Computed values

Crystal & Space group & System & Functional & Remark & Energy of the lowest plasmon for the best-conducting or the mean polarisation [eV] \\
\hline
IrSn4 & Ccce & - & r2SCAN, for the best-conducting or the mean polarisation & - & 15.07 \\
PtSrLi & Pnma & - & r2SCAN, for the best-conducting or the mean polarisation & above a zero of ε1 at 1.55 eV that is too damped to count & 8.17 \\
Ga$_3$SrSi & I4mm & wavelength: 800, thickness: 10 & PBE, for the best-conducting or the mean polarisation & - & 12.61 \\
ThAsN & I4/mmm & wavelength: 1064, thickness: 10 & r2SCAN, for the best-conducting or the mean polarisation & - & 2.60 \\
Sn$_3$Ca & Pm$\bar{3}$m & - & r2SCAN, for the best-conducting or the mean polarisation & - & 13.42 \\
CdSb$_7$As & Cm & wavelength: 633, thickness: 10 & r2SCAN+rVV10, for the best-conducting or the mean polarisation & - & 15.00 \\
GaRuReTi & F$\bar{4}$3m & - & r2SCAN, for the best-conducting or the mean polarisation & - & 10.23 \\
CuSeS & Pca2$_1$ & - & r2SCAN, for the best-conducting or the mean polarisation & - & 1.74 \\
AlPtCa & Pnma & - & r2SCAN, for the best-conducting or the mean polarisation & - & 13.73 \\
SnHgMg & P4mm & - & r2SCAN, for the best-conducting or the mean polarisation & - & 11.20 \\
SnPtLi$_2$ & F$\bar{4}$3m & - & r2SCAN, for the best-conducting or the mean polarisation & above a zero of ε1 at 2.85 eV that is too damped to count & 13.41 \\
Au$_3$Ba$_2$Na & P$\bar{3}$m1 & - & r2SCAN, for the best-conducting or the mean polarisation & - & 6.62 \\